With r2SCAN meta-GGA, we obtain for NiNbSi in Pnma a closest Ni–Si contact distance of 2.28 Å and a closest Nb–Si contact distance of 2.63 Å.
Calculations on MgCr2Te4 in Fd-3m (at 600 K) with r²SCAN+rVV10 yield a median mean free path Λ of thermal energy carriers of 53 nm, a median heat-carrier speed of 1.9 km/s and a median lifetime of heat-carrying phonons of 25 ps.
With HSE06 hybrid DFT, we obtain for CuCsC2 in P4_2/mmc a calculated lowest direct bandgap of 2.82 eV and a calculated fundamental gap including spin–orbit effects of 2.81 eV.
Calculations on FeCu2Rb3Cl9 in C2/m with r²SCAN+U yield a magnetization M of 0.00 Bohr magnetons per atom.
With HSE06 hybrid DFT, we obtain for GaAu2BaGe in I-4m2 (-2.25% (110) biaxial strain) an average DOS within approximately ±0.2 eV of the Fermi level of 0.372 states/eV per atom, a strain energy per atom of 4.019 meV atom⁻¹ and an average in-plane stress (tensile positive) of -1.380 GPa.
Calculations on a cubic YPt3(110)/orthorhombic ThS2(011) stack with r²SCAN+rVV10 yield a minimum interfacial distance of 2.26 Å and an interface dipole Δ of 0.27 eV.
With HSE06 hybrid DFT, we obtain for AlCa3O in Pm-3m (-0.5% uniaxial deformation along [110]) a frequency of the lowest Γ-point optical mode (negative values denote imaginary frequencies) of 152.0 cm^-1.
With r²SCAN+rVV10, we obtain for SiP in C2/m a stiffness coefficient c11 of 35.5 GPa, a stiffness coefficient c12 of 21.8 GPa, a stiffness coefficient c13 of 23.1 GPa, a stiffness coefficient c22 of 175 GPa, a stiffness coefficient c23 of 14.8 GPa and a stiffness coefficient c33 of 103 GPa.
Calculations on AlRbP2Se7 in C2 with r²SCAN+rVV10 yield an energy spacing of the two uppermost valence bands of 0.03 eV.
With r2SCAN meta-GGA, we obtain for GaY in Pm-3m an interband ε_2 at 3 eV of 14 and an interband ε_2 at 5 eV of 4.8.
With r²SCAN+rVV10, we obtain for Immm Ti3B4(001) on P42/mnm ZnF2(110) a minimum interfacial distance of 2.01 Å and an interface dipole Δ of -1.98 eV.
With r2SCAN meta-GGA, we obtain for AgSn4(PO4)6 in P-1 a m*_DOS (electrons) of 2.8 m0, an effective density of states in the conduction band at 300 K of 1.2e+20 cm^-3, a separation between the lowest conduction band and the next one of the same spin of 4.32 eV, an energy distance to the bottom of the conduction band of opposite spin of 4.02 eV, a hole effective mass m_p* of 6.7 m0 and a hole DOS mass m_dh of 4.2 m0.